Y<sub>2</sub>CoNiB<sub>2</sub>N<sub>2</sub> (P-4m2) by r2SCAN meta-GGA => energy above hull 0.0 meV/atom, cohesive energy 6.13 eV/atom, states at Fermi level 0.38 per eV per atom, unenhanced Sommerfeld coefficient 7.12 mJ/(mol K²), density 6.37 g/cm³
Zr<sub>4</sub>AsN<sub>2</sub>S (P-6m2) by r2SCAN meta-GGA => energy above hull 98 meV/atom, cohesive energy 6.45 eV/atom, states at Fermi level 0.42 per eV per atom, unenhanced Sommerfeld coefficient 7.84 mJ/(mol K²), density 6.74 g/cm³
intermetallic Nb<sub>2</sub>NiAu (P4/mmm) by r2SCAN meta-GGA => energy above hull 89 meV/atom, cohesive energy 5.36 eV/atom, states at Fermi level 0.66 per eV per atom, unenhanced Sommerfeld coefficient 6.24 mJ/(mol K²), density 11.67 g/cm³, formation energy with spin-orbit coupling -0.159 eV/atom
MgRhSb (magnesium rhodium antimonide) (F-43m) by r2SCAN meta-GGA => energy above hull 31 meV/atom, cohesive energy 3.81 eV/atom, states at Fermi level 0.56 per eV per atom, unenhanced Sommerfeld coefficient 3.93 mJ/(mol K²), density 6.93 g/cm³, formation energy with spin-orbit coupling -0.570 eV/atom
SrNiGeSi<sub>2</sub> (I4mm) by r2SCAN meta-GGA => energy above hull 58 meV/atom, cohesive energy 4.38 eV/atom, states at Fermi level 0.32 per eV per atom, unenhanced Sommerfeld coefficient 3.75 mJ/(mol K²), density 5.17 g/cm³
intermetallic LaCu<sub>2</sub>Ag (Cmcm) by r2SCAN meta-GGA => energy above hull 41 meV/atom, cohesive energy 3.81 eV/atom, states at Fermi level 0.47 per eV per atom, unenhanced Sommerfeld coefficient 4.48 mJ/(mol K²), density 7.66 g/cm³
W<sub>2</sub>AlGe<sub>3</sub> (tungsten aluminum germanide) (P4mm) by r2SCAN meta-GGA => energy above hull 77 meV/atom, cohesive energy 5.17 eV/atom, states at Fermi level 0.33 per eV per atom, unenhanced Sommerfeld coefficient 4.74 mJ/(mol K²), density 11.31 g/cm³, formation energy with spin-orbit coupling 0.044 eV/atom
La<sub>8</sub>Sb<sub>3</sub>AsTe<sub>4</sub> (R-3m) by r2SCAN+rVV10 => energy above hull 8 meV/atom, cohesive energy 5.22 eV/atom, states at Fermi level 0.42 per eV per atom, unenhanced Sommerfeld coefficient 16.0 mJ/(mol K²), density 6.36 g/cm³, formation energy with spin-orbit coupling -1.760 eV/atom